DFT results

crystal, case, functional, remark, result
"As_Si substitutional impurity at the CoSi2(111)∥Si(111) interface, type-A orientation", sheet concentration of 1.95×10¹⁴ atoms/cm², DFT-HSE06, the contact is strongly strained; an idealized interface; the same calculation in r2SCAN failed its lab check, segregation energy (from the interior of Si) -0.36 eV; segregation energy (from the interior of CoSi2) -0.28 eV; partition energy (inside CoSi2 less inside Si) -0.08 eV
Cl as an interstitial at the interface of Si on Si0.75Ge0.25(001), 1.66×10¹⁴ per cm², DFT-HSE06, the alloy is an ordered stand-in, segregation energy (from the interior of Si0.75Ge0.25) -0.05 eV; segregation energy (from the interior of Si) -0.03 eV; partition energy (inside Si less inside Si0.75Ge0.25) -0.02 eV
"Cd_Al, Cd_Ga or Cd_In at the In0.5Al0.5P/In0.5Ga0.5P(001) interface", sheet concentration of 1.55×10¹⁴ atoms/cm², DFT-HSE06, -, segregation energy (from the interior of In0.5Ga0.5P) 0.02 eV; segregation energy (from the interior of In0.5Al0.5P) -0.10 eV; partition energy (inside In0.5Al0.5P less inside In0.5Ga0.5P) 0.12 eV
O substituting for As at the NiAl(001)/GaAs(001) interface, sheet concentration of 1.56×10¹⁴ atoms/cm², DFT-HSE06, an idealized interface; the same calculation in r2SCAN failed its lab check on Si and Ge, segregation energy (from the interior of GaAs) -2.05 eV
"interfacial tin impurity on silicon lattice sites, CoSi2(110) on Si(110)", sheet concentration of 1.59×10¹⁴ atoms/cm², DFT-HSE06, the contact is strongly strained; an idealized interface; the same calculation in r2SCAN failed its lab check, segregation energy (from the interior of Si) -0.20 eV; segregation energy (from the interior of CoSi2) -1.06 eV; partition energy (inside CoSi2 less inside Si) 0.86 eV